Nb2CaS6 in #14 | r2SCAN | unit cell volume 1102 Å³ | number of atoms in the cell 54
Cd4TeSe3 in P-43m | Stillinger-Weber (force field) | unit cell volume 233.5 Å³ | number of formula units Z 1
Mn3Sr4O9 in #71 | r2SCAN+U | unit cell volume (Z = 2) 413.1 Å³
GdFe2 in F-43m | HSE06 (remark: doubtful) | unit cell volume (24 atoms) 424.7 Å³ | volume per atom 17.69 Å³
Li2AgSO4F in P-42m | SevenNet-l3i5 (machine-learned potential) | unit cell volume (9 atoms) 110.5 Å³
ScZnInO4 in R3m | PBEsol | unit cell volume (hexagonal axes) 264.6 Å³ | number of atoms in the cell 21 | volume per atom 12.60 Å³
PbCuDy in #186 | HSE12 (remark: doubtful: the cell isn't fully relaxed) | unit cell volume 135.2 Å³ | number of atoms in the cell 6 | volume per atom 22.53 Å³
AlIn3N4 in #6 | PET-OMAD-S (machine-learned potential) | unit cell volume 113.0 Å³ | number of formula units Z 1
Al2Be2O5 in #12 | r2SCAN0 | unit cell volume 138.8 Å³ | number of atoms in the cell 18 | volume per atom 7.710 Å³
MoW2Ta in #44 | r2SCAN+SOC | unit cell volume (Z = 2) 130.2 Å³
WHfO5 in #26 | r2SCAN | unit cell volume 227.8 Å³ | number of atoms in the cell 14
Ga2Tl2Ti7B8 in #31 | r2SCAN | unit cell volume 469.3 Å³ | number of formula units Z 2 | volume per atom 12.35 Å³
C2H5ClN6PbS in #14 | r2SCAN+rVV10 | unit cell volume 766.7 Å³ | number of atoms in the cell 64 | volume per atom 11.98 Å³
CsKAgSb in Ama2 | PET-OMat-S+D3(BJ) (machine-learned potential) | unit cell volume (16 atoms) 598.5 Å³
cristobalite-like GeSe2 in I-42d | rev-vdW-DF2 | unit cell volume (12 atoms) 324.1 Å³
orthorhombic thallium bromide | PBE | unit cell volume (Z = 4) 293.8 Å³
Ga3AlO6 in Cm | PBEsol | unit cell volume 206.8 Å³ | number of formula units Z 2
In6Ba2Se11 in #1 | r2SCAN+rVV10 | unit cell volume 578.0 Å³ | number of formula units Z 1
Th3P4-type La3Se4 | PBE | unit cell volume (28 atoms) 752.9 Å³ | volume per atom 26.89 Å³
InRh2Zr2 in #127 | r2SCAN+D3(BJ)-ATM+SOC | unit cell volume 185.3 Å³ | number of formula units Z 2
Au3KRb2Sb2 in #166 | r2SCAN+rVV10 | unit cell volume (hexagonal axes) 760.8 Å³ | number of formula units Z 3
YPu4O10 in I4/m | r2SCAN | unit cell volume 385.2 Å³ | number of formula units Z 2
AlZr4As in #124 | r2SCAN | unit cell volume 244.0 Å³ | number of atoms in the cell 12 | volume per atom 20.33 Å³
ordered Co3Ge0.5Si0.5 in #59 | r2SCAN | unit cell volume (16 atoms) 175.4 Å³